[r2SCAN+rVV10] orthorhombic Hg₃S₂I₂ (Imma): electrons per atom (filled shells, Hg 5d) = 9.9, band centre from the valence band top (filled shells, Hg 5d) = -6.09 eV, electrons per atom (filled shells, S 3p) = 4.7, band centre from the valence band top (filled shells, S 3p) = -2.60 eV, electrons per atom (filled shells, I 5p) = 5.6, band centre from the valence band top (filled shells, I 5p) = -1.00 eV
[r2SCAN] monoclinic La₂Si₂O₇ (C2/m): electrons per atom (filled shells, La 5d) = 1.1, band centre from the valence band top (filled shells, La 5d) = -2.49 eV, electrons per atom (filled shells, La 4f) = 0.2, band centre from the valence band top (filled shells, La 4f) = -1.45 eV, electrons per atom (filled shells, Si 3p) = 0.9, band centre from the valence band top (filled shells, Si 3p) = -3.62 eV